First-principles data

Hg2Mg4S3Se3 (P3m1, trigonal) was studied in SevenNet-0 (machine-learned potential), where its cell volume equals 316.5 Å³ and its number of formula units Z equals 1. La6GePb2 (Amm2, orthorhombic) was studied in r²SCAN, where its cell volume (Z = 2) equals 590.2 Å³. In2Ga5P3As4 (R3m, rhombohedral) was studied in PBEsol, where its cell volume (hexagonal axes) equals 968.2 Å³ and its number of formula units Z equals 3. Within r²SCAN, KCN (R3m, rhombohedral) is found to have a cell volume (hexagonal axes, 9 atoms) of 173.6 Å³. Within PBE+D3(BJ), AuGaCl4 (C2/m, monoclinic) is found to have a cell volume (Z = 2) of 282.3 Å³. HfZrSeO5 (Pm, monoclinic) was studied in HSE06+D3, where its cell volume equals 107.2 Å³ and its number of formula units Z equals 1. Within SevenNet-0 (machine-learned potential), Mg5Pd4In4 (I4/m, tetragonal) is found to have a cell volume of 531.2 Å³ and a number of formula units Z of 2. fcc Ba was studied in RPBE, where its cell volume equals 227.6 Å³ and its number of atoms in the cell equals 4. Within HSE06, Hf3SiO8 (I-42m, tetragonal) is found to have a cell volume (24 atoms) of 253.2 Å³. chalcopyrite ZnGeP2 (I-42d, tetragonal) was studied in PBEsol, where its cell volume equals 316.4 Å³ and its number of formula units Z equals 4. Within OFR2, Ti2AlC MAX phase (P63/mmc) is found to have a cell volume of 109.8 Å³ and a number of atoms in the cell of 8. Within MEAM (force field), MnFeNi6 (P4/mmm, tetragonal) is found to have a cell volume (Z = 2) of 180.2 Å³.